Simulation summary

| compound | functional | remark | barrier height ΦBn [eV] | barrier height ΦBp [eV] | lab value |
|---|---|---|---|---|---|
| YC2 on top of GaN(000-1) | r2SCAN with HSE06 band edges | this method failed its lab check | 0.72 | 2.44 | - |
| cubic Pd(110)/tetragonal Ga2Te5(100) stack, lattice match 3 | r2SCAN+rVV10 with HSE06 band edges | this method failed a lab check: a barrier's change between two metals on one substrate | 1.04 | 0.456 | - |
| Co on top of Ge(110) | r2SCAN with HSE06 band edges | - | 0.63 | 0.03 | Co on Ge: Schottky barrier for electrons 0.5 eV (300 K, n-type) |
| cubic PdAs2(100)/cubic CrN(100) stack | r2SCAN+rVV10 with HSE06 band edges | this method failed a lab check: a barrier's change between two metals on one substrate | 0.764 | 0.855 | - |